Calculated properties

Crystal & Symmetry & System & Functional & Remark & Result & lab value \\
\hline
Mg3Rh2AgIn3 & P-62m & - & DFT-r2SCAN & - & interband ε$_2$ at 0.5 eV 95; interband ε$_2$ at 0.75 eV 44; interband ε$_2$ at 1 eV 28; interband ε$_2$ at 1.25 eV 18; interband ε$_2$ at 1.5 eV 13; interband ε$_2$ at 2 eV 16 & - \\
ScTi4In5 & P4/mmm & (101) surface, 11.9 Å film & DFT-r2SCAN & doubtful & work function 3.81 eV & - \\
a-Ti$_{0.75}$Ta$_{0.25}$O$_{2.12}$ & - & - & r2SCAN+rVV10 & a learned potential made the glass; this method failed its lab check; its conductivities tend to be low & κ$_{AF}$(300 K) 0.986 W/(m·K); α(300 K) 0.393 mm²/s & - \\
Y$_2$TeO$_6$ & P2$_1$2$_1$2$_1$ & - & DFT-HSE06 & - & calculated minimum direct band gap 5.30 eV; calculated electronic band gap E$_g$ with SOC included 5.26 eV; calculated spin-orbit-corrected direct band-gap energy 5.30 eV & - \\
chopinite Mg$_3$(PO$_4$)$_2$ & P2$_1$/c & - & r2SCAN shifted to the HSE06 gap & - & 589 nm refractive index along an indicatrix axis inclined at 35° to a 1.58; refractive index at 35° from [001] at a wavelength of 589 nm 1.61; index of refraction along b at a wavelength of 589 nm 1.61 & refractive index = 1.544 (farringtonite, at 589 nm, middle principal value) \\
Sc$_4$GeS$_2$(0 0 1) & Cmcm & terminated by a half layer of ScGe, with Sc beneath & DFT-r2SCAN & - & vertical relaxation of surface scandium (negative towards the centre of the slab) -0.04 Å; vertical relaxation of surface germanium (negative towards the centre of the slab) -0.44 Å & - \\
a-O-Ti (33.3 at.% Ti, balance O) & - & nitrogen replacing oxygen (N$_{\mathrm{O}}$) & DFT-HSE06 & this method missed its lab check; a learned potential made the glass & trap level σ over sites (vertical transition 0 → +1, energies from E$_v$) 0.26 eV; trap level σ over sites (vertical transition 0 → -1, energies from E$_v$) 0.19 eV; trap level σ over sites (vertical transition -1 → 0, energies from E$_v$) 0.12 eV & - \\
CsBeF3 & Pnma & - & DFT-r2SCAN & - & mean Bader atomic volume of cesium 36.4 Å^3; mean Bader atomic volume of beryllium 1.3 Å^3; mean Bader atomic volume of fluorine 16.8 Å^3 & - \\